r2SCAN run on pyrite-type CdS2, evaluated at temperature T = 300 K finished: cubic forces at classical thermal displacements percent of harmonic = 20, four phonon percent of heat carrying phonons scattering = 11, tunnelling percent of conductivity = 7